First-principles data

| Compound | Symmetry | Method | Result |
|---|---|---|---|
| Li2BeO2 | Pbcn | r2SCAN meta-GGA | unit-cell volume (Z = 4) 152.6 Å³ |
| B2 RuSi | - | DFT (PBEsol) | volume of the unit cell 24.64 Å³; number of formula units Z 1 |
| PbHg2Te4 | I-4 | r2SCAN+rVV10 | volume of the conventional unit cell 491.0 Å³; number of atoms in the cell 14 |
| Ti2GeSi3 | Amm2 | r2SCAN meta-GGA | unit-cell volume 175.7 Å³; number of formula units Z 2 |